Crystal, Symmetry, Case, Functional, Result
C15H17N5O2, "P-1, no. 2", -, r2SCAN+rVV10, volume 9.1 Å³/atom
PuZnAsO, "R-3m, no. 166", -, DFT-r2SCAN, "sizes of spin moments (with spin-orbit coupling, Pu) 4.14 μB; net spin moment (with spin-orbit coupling) 4.86 μB per formula unit"
NiPt5Fe2, "I4/mmm, no. 139", (001) in-plane biaxial strain of -1.2%, EAM (force field), "energy relative to the unstrained cell 2.533 meV/atom; mean in-plane stress, positive in tension -2.571 GPa"
C10H12MnN2O8S2, "P2_1/c, no. 14", -, r2SCAN+rVV10, calculated least direct gap 2.23 eV
Sn5TeSe4(100) surface, "I4, no. 79", "terminated by half a layer of SnTe over SnSe, from the bulk band edges", DFT-HSE06, surface electron affinity 3.83 eV
Rh2RuTe6, "C2/m, no. 12", -, r2SCAN+rVV10, magnetic moment 0.00 μB/atom
Al, "R-3m, no. 166", -, DFT-r2SCAN, resistivity times mean free path along worst axis 5.91 ×10⁻¹⁶ Ω m²
Ba6Ag5Sn, "Immm, no. 71", -, DFT-r2SCAN, colour CIELAB (L*) 66; colour CIELAB (a*) 1; colour CIELAB (b*) -12; colour CIELAB (C*) 12
beta-Al2Te3, -, -, r2SCAN+rVV10, electron mass within layers 0.63 m_e; electron density of states mass 2.8 m_e; effective density of conduction states at 300 K 1.2e+20 per cm³; distance to the next conduction band 0.00 eV; hole mass 1.6 m_e; hole mass within layers 1.1 m_e
RbKIn2Cl4, "P2/m, no. 10", -, DFT-HSE06, calculated least direct gap 3.65 eV; calculated band gap with spin-orbit coupling 3.53 eV
Gd2InGe2, "P4/mbm, no. 127", -, DFT-r2SCAN, states at the Fermi level per eV per atom of its element (Gd 5d) 0.58; states at the Fermi level per eV per atom of its element (Gd 4f) 0.076; states at the Fermi level per eV per atom of its element (In 5s) 0.25; states at the Fermi level per eV per atom of its element (In 5p) 0.23; states at the Fermi level per eV per atom of its element (Ge 4s) 0.069; states at the Fermi level per eV per atom of its element (Ge 4p) 0.23
Nd2MoO4(SeO3)2, "P-1, no. 2", absolute temperature 300 K, DFT-r2SCAN, lattice thermal conductivity 2.6 W/(m K); isotopically pure lattice thermal conductivity 2.6 W/(m K); lattice thermal conductivity in 100 nm grains 1.9 W/(m K); lattice thermal diffusivity 1.2 mm²/s; isochoric heat capacity 2.17 MJ/(m³ K); heat capacity weighted anharmonic linewidth percent of frequency 2.1